First-principles data

compound	space group	case	method	remark	result
LaMgAl3	I-4m2	-	anisotropic Eliashberg theory in r2SCAN	-	r2SCAN superconducting critical temperature from the anisotropic Eliashberg equations with any spin–orbit coupling (SOC) correction applied 0.3 K
Bi2 O5 Te1	P21/c, monoclinic	-	r2SCAN with spin–orbit coupling	-	valence-band spin splitting 0.00 meV; valence-band spin-splitting constant 0.00 eV Å; conduction-band spin splitting 0.00 meV; conduction band spin splitting parameter αc 0.00 eV Å
cubic CaF2(111) on cubic LiF(100)	-	-	r2SCAN+rVV10	-	interface separation energy 0.35 J/m²; shortest nearest-neighbour distance across the interface 1.95 Å; interfacial dipole energy 0.17 eV
B1 N1	P63/mmc, hexagonal	holes	r2SCAN with spin–orbit coupling	-	thermoelectric power at 300 K and a carrier density of 1e+18 cm⁻³ 545 μV/K; thermoelectric power at 300 K and a carrier density of 1e+19 cm⁻³ 348 μV/K; thermoelectric power at 300 K and a carrier density of 1e+20 cm⁻³ 164 μV/K; thermoelectric power at 300 K and a carrier density of 1e+21 cm⁻³ 47 μV/K
Bi2 Sn1 Ti6	P-62m, hexagonal	-	DFT-r2SCAN	metallic, and in good metals electrons carry most of the heat	Pugh's ductility index (B/G) 3.42; longitudinal sound velocity 4.44 km/s; vt 2.04 km/s; average speed of sound 2.29 km/s; θ_Debye 252 K; κL,min 0.65 W/m·K
MgCrF6	R-3	(10-11) surface, ending in half a plane of Mg over F, from the bulk band edges	DFT-HSE06	-	surface EA 7.60 eV
Co1 Ga1 Li1 Nb1	F-43m, cubic	-	DFT-HSE06	-	computed smallest valence-to-conduction band separation at the same k-point 1.69 eV; computed electronic band gap Eg with SOC included 1.30 eV
Mg2 Sc2 Zn1	I4/mmm, tetragonal	-	DFT-r2SCAN	-	L* 83; CIELAB a* 1; CIE b* 7; CIELAB chroma C* 7
half-Heusler TaIrGe	-	-	DFT-r2SCAN	-	Pugh's ductility index (B/G) 2.52; longitudinal sound velocity 4.89 km/s; vt 2.49 km/s; average speed of sound 2.79 km/s; θ_Debye 318 K; κL,min 0.80 W/m·K
HgS0.619Te0.381	P3221	random alloy	DFT-HSE06	-	band gap from the valence band maximum to the conduction band edge at M 1.95 eV
Pd12 Ta1 Zr3	P4/mmm, tetragonal	-	DFT-r2SCAN	-	magnetic polarization J 0.031 T; Fermi-level spin polarization 29 %
Cd1 Cl6 Mg1 Rb2	R-3m, rhombohedral	-	r2SCAN+rVV10	-	average volume per atom 26.7 Å³/atom
F7 Ir1 La1	P21/c, monoclinic	-	DFT-r2SCAN	-	linear pressure coefficient of Eg -12.9 meV/GPa; computed hydrostatic deformation potential of the gap (dE_g/dlnV) 0.44 eV; computed direct-gap volume deformation potential aV 0.54 eV; normalized volume derivative of the magnetic moment, (V/M)(dM/dV) 0.03; B 34.3 GPa
Ac1 Ce2 Pt4	Immm, orthorhombic	-	DFT-r2SCAN	-	abs(m_spin) on Ce (SOC) 0.70 μB
As1 Ga5 Sb4	R3m, rhombohedral	-	r2SCAN+SOC	-	average volume per atom 27.6 Å³/atom
C1 Y2	Cmcm, orthorhombic	-	WC	doubtful: it includes the strain energy of another functional's geometry	ΔHf -0.26 eV/atom
Ba1 Ca3 Pt1	Pm-3m, cubic	-	DFT-r2SCAN	-	wavelength of the reflectance dip 520 nm; R at the reflectance dip 38 %
Br3 Cs2 I1 Mg1	Immm, orthorhombic	-	DFT (LDA)	-	computed band gap Eg 2.99 eV
As1 Ca1 Cl1 Mg1	R-3m, rhombohedral	at p = 1.5 GPa	rVV10	without LO-TO splitting	highest Γ-point phonon frequency 288 cm-1
Co3 N1	P6322, hexagonal	-	DFT-r2SCAN	-	cobalt electric field gradient (Vzz) -2.74 ×10²¹ V/m²; asymmetry parameter η of the Co EFG tensor 0.09; magnitude of the Co quadrupole coupling constant 27.9 MHz; highest-frequency Co NQR line 5.97 MHz; nitrogen electric field gradient (Vzz) -0.42 ×10²¹ V/m²; asymmetry parameter η of the N EFG tensor 0.00
Mg2GeO4	Fd-3m	-	SCAN	-	ΔHf -2.64 eV/atom
Al3 As4 In3 P2	C222, orthorhombic	neutral As on the Al site (next to 4 As), 24-atom supercell	DFT-HSE06	-	computed largest Eg near the Fermi energy 0.517 eV; computed highest occupied to lowest unoccupied eigenvalue gap 0.517 eV
Co8 Ga1 Sc3	R3m, rhombohedral	-	DFT-r2SCAN	-	average volume per atom 13.4 Å³/atom
Ag2 Cu1 F6 Sr1	P21/c, monoclinic	-	DFT-r2SCAN	-	site-projected magnetic moment of Cu 0.78 μB